Computed values

r2SCAN0 predicts that Ba6Al4B14O33 [P-1] has a computed minimum direct band gap of 7.35 eV. PBEsol predicts that orthorhombic LaTiO3 [Pnma] (+1.6% uniaxial strain along [001], other dimensions held) has a mean density of states in a window of roughly ±0.4 eV centred on E_F of 0.477 states/eV per atom, a strain energy of 2.599 meV per atom and an axial stress under uniaxial loading (tensile positive) of 4.404 GPa. r2SCAN+rVV10 predicts that C12H14CoN4O4S2 [P-1] has a n(Co 3d) per atom summed over filled states of 7.2, a band center ε_3d − E_VBM of occupied Co states of -1.99 eV, a n(C 2p) per atom summed over filled states of 2.5, a band center ε_2p − E_VBM of occupied C states of -5.69 eV, a n(O 2p) per atom summed over filled states of 4.8 and a band center ε_2p − E_VBM of occupied O states of -5.07 eV. r2SCAN predicts that AuIr2Y4 [R-3m] has a V/N of 23.3 A^3/atom.